Q: What does AFQMC on cohesion (with the RPA's size correction) give for tetragonal In2AsP (No. 115)?
A: The atomisation energy per atom calculated with AFQMC is 3.23 eV atom⁻¹ and the proportion of the cohesion energy arising from correlation effects is 49 %.

Task: estimate the AFQMC on cohesion (with the RPA's size correction) result for rhombohedral AlBe2LiO4 (No. 160).
Answer: atomisation energy per atom calculated with AFQMC 5.93 eV atom⁻¹ and proportion of the cohesion energy arising from correlation effects 27 %